Simulation summary

Calculations on BaCuCrS₃ (space group P2₁/m, #11) with DFT (r2SCAN) yield a magnetic moment per atom of 0.00 Bohr magnetons per atom.